Within PET-OMat-S (machine-learned potential), Cu$_{3}$Al$_{4}$ intermetallic (space group #160) is found to have a unit-cell volume (hexagonal axes, 21 atoms) of 296.1 Å³ and a volume per atom of 14.10 Å³.
La$_{2}$Cu$_{2}$Al intermetallic (space group #127) was studied in r2SCAN meta-GGA, where its unit-cell volume (Z = 2) equals 232.0 Å³ and its volume per atom equals 23.20 Å³.
Within r2SCAN+rVV10, Sc3Bi2 (space group R-3m) is found to have a unit-cell volume (hexagonal axes) of 802.1 Å³ and a number of atoms in the cell of 30.
Within GGA-PBE, Ni3S2 (space group R32) is found to have a unit-cell volume (hexagonal axes, 15 atoms) of 202.4 Å³.
ordered Mg$_{0.5}$Zn$_{0.5}$O (space group #160) was studied in PBEsol+D3(BJ), where its unit-cell volume (hexagonal axes, 12 atoms) equals 139.5 Å³.
Within PET-OMAD-S (machine-learned potential), α-quartz SiO$_{2}$ is found to have a unit-cell volume (9 atoms) of 116.1 Å³.
Within GGA-PBEsol, Ti$_{4}$CS (space group #22) is found to have a unit-cell volume (24 atoms) of 359.8 Å³.
bcc V was studied in EAM (force field), where its unit-cell volume (2 atoms) equals 27.82 Å³.